compound	space group	case	method	remark	result
HfSb4Y3	No. 13	-	r2SCAN+rVV10	-	total DOS at the Fermi energy calculated with SOC 0.28 per eV per atom
NiS4V2	No. 12	-	DFT-r2SCAN	-	intraband plasma frequency 1.15 eV; RMS Fermi velocity 1.97 ×10⁵ m/s; interconnect figure of merit ρλ 76.2 ×10⁻¹⁶ Ω m²; lowest Drude plasma frequency 0.77 eV; largest principal plasma frequency 1.62 eV; resistivity × MFP along the best axis 39.3 ×10⁻¹⁶ Ω m²
ScAu2Al	Fm-3m	-	DFT-r2SCAN	-	shear modulus G 23 GPa; Young's modulus 66 GPa
Ag2GaAlO4	I-4	-	DFT-r2SCAN	-	maximum squared thickness-shear coupling factor 11.9 %; largest effective e_31 of a substrate-clamped film 0.63 C/m²; maximum energy harvesting figure of merit 4.3 GPa
Ba3Al2SnSi	Imm2	-	DFT-r2SCAN	-	average Bader volume of Ba 31.9 Å3; average Bader volume of Al 22.5 Å3; average Bader volume of Sn 49.9 Å3; average Bader volume of Si 45.2 Å3
K5AuP2	P63/mmc	interstitial K, in the growth that favours it most	r2SCAN+rVV10 with HSE06 band edges	-	formation energy ΔE_f with the Fermi level at the center of the bandgap 0.19 eV
AsGa4PSb2	No. 38	-	DFT (LDA)	-	incompressibility 67 GPa
SmRu2B2	Fddd	(111) surface, ending in Sm over B	DFT-r2SCAN	-	out-of-plane displacement of outer samarium atoms (positive away from the slab centre) -0.17 Å
Bi3SbTe2Y6	No. 12	-	r2SCAN+rVV10	-	C11 146 GPa; C12 19.7 GPa; C13 23.7 GPa; C22 113 GPa; C23 59.8 GPa; C33 107 GPa
La5CoSi2	Pbam	-	DFT-r2SCAN	-	ε_2^inter(0.5 eV) 56; ε_2^inter(0.75 eV) 36; ε_2^inter(1 eV) 31; ε_2^inter(1.25 eV) 29; ε_2^inter(1.5 eV) 24; ε_2^inter(2 eV) 20
CdIrSr2	No. 8	biaxial ε_∥ = +0.75%, (001) plane	DFT-PBEsol	-	first-shell Ir bond distance (max.) 2.667 Å; strain perpendicular to the (001) plane -0.971 %
FeCoPt2Ni2	P-6m2	1 + 1 superlattice	MACE-MPA-0 (machine-learned potential)	-	cell volume per atom 13.0 Å^3/atom
Al4As4PSb	No. 160	-	DFT-PBEsol	-	lowest zone-center optical phonon frequency (negative if imaginary) -29.66 cm-1
NbRuTe	No. 166	-	r2SCAN+rVV10	-	Ru-site V_zz 13.8 ×10²¹ V/m²; ruthenium electric field gradient (EFG) asymmetry parameter 0.00; unsigned quadrupole coupling constant (QCC) of Ru 154 MHz; highest NQR transition frequency for Ru 46.1 MHz; Nb-site V_zz 9.02 ×10²¹ V/m²; niobium electric field gradient (EFG) asymmetry parameter 0.00
olivine-type Mg2S4Si	No. 62	temperature: 300 K	DFT-r2SCAN	-	frequency at 50% cumulative lattice thermal conductivity for 100 nm grains 83 cm-1; frequency at 90% cumulative lattice thermal conductivity for 100 nm grains 199 cm-1
KGaTe2	I4/mcm	-	HISS	-	lowest zone-center optical phonon frequency (negative if imaginary) 61.04 cm-1
NPaS	No. 129	-	r2SCAN + spin-orbit coupling	-	r2SCAN-calculated gap including spin-orbit effects 0.12 eV
SiO2 (001) [I-42d] on top of trigonal Pr2O2S (0001)	-	-	r2SCAN+rVV10	-	work of separation 2.47 J/m^2; minimum distance across the interface d_min 1.62 Å; interface dipole 2.45 eV
Rb3K2LiSb2	R-3m	-	mBJ	doubtful	harmonic mean of the directional hole effective masses 1.895 mₑ
AlGaIr2	No. 123	-	WC	-	theoretical electronic band gap 0.00 eV
K3O9PbTa2	No. 164	neutral lead antisite on the tantalum site, 30-atom host supercell, chemical potentials taken from the elemental phases	DFT-HSE06	doubtful: it includes the strain energy of another functional's geometry	formation enthalpy 11.29 eV
Ag2Au2Pd5	No. 2	-	DFT-r2SCAN	-	Ag-site V_zz 0.75 ×10²¹ V/m²
As2NiO6	No. 162	-	r2SCAN+U	-	ratio of bulk to shear moduli (K/G) 1.82; longitudinal speed of sound 7.26 km s⁻¹; shear-wave speed c_s 4.09 km s⁻¹; Debye velocity 4.55 km s⁻¹; T_D 634 K; minimum lattice thermal conductivity κ_min 1.9 W/mK
TaV7	I4/mmm	at 12 GPa	DFT-r2SCAN	-	a 4.198 Å; cell length c 11.92 Å; mass per unit volume 8.497 g/cm3; mean nearest-neighbour distance 2.546 Å; smallest first-neighbour distance of tantalum 2.608 Å; first-shell Ta bond distance (max.) 2.608 Å
C2La2S	No. 15	-	DFT-r2SCAN	-	shear modulus G 41.8 GPa; Young's modulus 107 GPa; Poisson's coefficient ν 0.28; mass per unit volume 5.33 g/cm3; bulk modulus under hydrostatic loading 80.6 GPa; A^U 1.1
Hf5ZnSn3	P63/mcm	-	DFT-r2SCAN	-	cell volume per atom 20.5 Å^3/atom
MnSn2 (manganese distannide)	No. 140	-	DFT-r2SCAN	-	magnetic moment 0.00 μ_B/atom
cubic BP (110) on top of SnSe (100) [Pnma]	-	-	r2SCAN+rVV10 with HSE06 band edges	-	E_v(BP) - E_v(SnSe) -0.27 eV; E_c(BP) - E_c(SnSe) 0.70 eV
α-tin monosulfide	-	ε_biax = +3% in the (001) plane, all other strains zero	HISS	-	lowest zone-center optical phonon frequency (negative if imaginary) 34.25 cm-1
HgMg2P2	No. 156	-	GLLB-SC	doubtful	conduction-band effective mass 0.26 mₑ
Ba2N2Zn	No. 139	zinc antisite on the nitrogen site	DFT-HSE06	-	trap level E_t − E_v (+3/+2) 0.57 eV; trap depth E_c − E_t (+3/+2) 0.70 eV; trap level E_t − E_v (+2/+1) 0.83 eV; trap depth E_c − E_t (+2/+1) 0.45 eV
Cr2GeO8Sn	No. 12	-	DFT-HSE06	-	theoretical min. direct gap 1.75 eV; theoretical electronic band gap E_g with SOC included 1.75 eV